DFT results

CN3Zr4 (R-3m); PET-MAD-S 1.6 (machine-learned potential); unit-cell volume (hexagonal axes, Z = 3) 297.4 Å³; volume per atom 12.39 Å³
CaMo2O8Sr (I-4); PET-OMAD-S (machine-learned potential); volume of the unit cell 325.3 Å³; number of formula units Z 2